CaO(100) deposited on SrCN2(11-20) by r2SCAN+rVV10 with HSE06 band edges -> valence offset (film less substrate) -0.353 eV, conduction offset (film less substrate) 0.551 eV
Cu2HgSiSe4(010) deposited on CeO2(111) by r2SCAN+rVV10 with HSE06 band edges -> valence offset (film less substrate) 2.01 eV, conduction offset (film less substrate) -0.42 eV
I41/amd HfSiO4(101) on I-42m Ag2ZnSnS4(103) by r2SCAN+rVV10 with HSE06 band edges -> valence offset (film less substrate) -1.90 eV, conduction offset (film less substrate) 4.06 eV
BiOF(001) deposited on SrS(100) by r2SCAN+rVV10 with HSE06 band edges -> valence offset (film less substrate) -2.26 eV